First-principles data

Compound & Symmetry & Functional & Result \\
\hline
Ge$_{2}$Hf$_{3}$SiN$_{8}$ & No. 6 & PET-MAD-S 1.6+D3(BJ) (machine-learned potential) & cell volume 195.0 Å³; number of formula units Z 1 \\
orthorhombic silicon disulfide & - & PET-OMat (a learned potential that was trained on PBE), at its own relaxed structure and not DFT's & cell volume (12 atoms) 410.2 Å³ \\
Sn$_{2}$GeSi & No. 156 & GFN1-xTB (tight binding) & cell volume (4 atoms) 110.5 Å³ \\
BeP$_{2}$ (beryllium diphosphide) & No. 88 & r²SCAN & cell volume (Z = 20) 946.8 Å³ \\
SnGe & No. 166 & r²SCAN & cell volume (hexagonal axes) 349.7 Å³; number of formula units Z 6 \\
LaY2Ni3In3 & Amm2 & r²SCAN & cell volume 373.1 Å³; number of atoms in the cell 18; volume per atom 20.73 Å³ \\
V$_{2}$HfTa$_{2}$C$_{5}$ & No. 71 & GGA-PBEsol & cell volume (Z = 2) 207.2 Å³ \\
In$_{2}$Si & No. 225 & vdW-DF-cx & cell volume (Z = 4) 304.8 Å³ \\
TiFeNiZn & F-43m & WC & cell volume 190.0 Å³; number of formula units Z 4 \\
Co$_{2}$Cd$_{2}$Ge & No. 164 & HSE & cell volume 78.76 Å³; number of formula units Z 1 \\
Sr2NaO2Br & R-3m & GGA-PBEsol & cell volume (hexagonal axes) 415.7 Å³; number of formula units Z 3 \\
K$_{3}$CuCd$_{2}$F$_{9}$ & No. 12 & r²SCAN & cell volume (30 atoms) 459.9 Å³ \\
Y2IrNi3 & R-3m & HSE & cell volume (hexagonal axes) 283.5 Å³; number of atoms in the cell 18 \\
Ge$_{3}$Te$_{2}$Se & No. 12 & r2SCAN+rVV10 & cell volume 593.8 Å³; number of formula units Z 4 \\
SnSiO$_{4}$ & No. 31 & GGA-PBE & cell volume 122.7 Å³; number of formula units Z 2 \\
CuInSe$_{2}$ (copper indium diselenide) & No. 194 & PBEsol+U & cell volume (Z = 2) 209.9 Å³ \\
CsGeI3 & R3m & r²SCAN & cell volume (hexagonal axes) 670.1 Å³; number of atoms in the cell 15 \\
Mg$_{5}$CdZn$_{4}$Sn$_{2}$ & No. 139 & GGA-PBEsol & cell volume 464.6 Å³; number of formula units Z 2 \\
CoTi$_{2}$O$_{5}$ (cobalt dititanate) & No. 63 & r2SCAN+U+rVV10 & cell volume 364.8 Å³; number of atoms in the cell 32 \\
Co2NiSi6 & I4/mmm & GGA-PBE & cell volume 232.9 Å³; number of atoms in the cell 18 \\
MgHfN$_{2}$ & No. 166 & r²SCAN & cell volume (hexagonal axes) 133.4 Å³; number of atoms in the cell 12 \\
Y2Sc3AlN6 & Cm & r²SCAN & cell volume 294.7 Å³; number of formula units Z 2; volume per atom 12.28 Å³ \\
NdCuO3 & Imma & r2SCAN+U & cell volume 224.6 Å³; number of formula units Z 4 \\
MoFe$_{4}$ & No. 87 & EAM (force field) & cell volume 124.1 Å³; number of formula units Z 2 \\
Mg$_{3}$CdO$_{4}$ & No. 8 & SevenNet-l3i5 (machine-learned potential) & cell volume 405.1 Å³; number of formula units Z 4 \\
Zr$_{2}$Te$_{5}$S & No. 6 & rev-vdW-DF2 & cell volume 224.4 Å³; number of atoms in the cell 8 \\
HfSSe & No. 156 & LDA & cell volume (3 atoms) 65.42 Å³ \\
HfGeSi$_{2}$O$_{8}$ & No. 47 & r²SCAN & cell volume (Z = 1) 113.5 Å³ \\
Fe$_{3}$IrSi$_{4}$ & No. 146 & r²SCAN & cell volume (hexagonal axes, Z = 3) 280.6 Å³ \\
MgBe2N2 & P-3m1 & GGA-PBEsol & cell volume (5 atoms) 37.91 Å³; volume per atom 7.582 Å³ \\
Rb$_{2}$SiBr$_{6}$ & No. 225 & r2SCAN+rVV10 & cell volume (Z = 4) 1091 Å³ \\
Al$_{3}$P$_{2}$As & No. 15 & GFN1-xTB (tight binding) & cell volume (24 atoms) 406.0 Å³ \\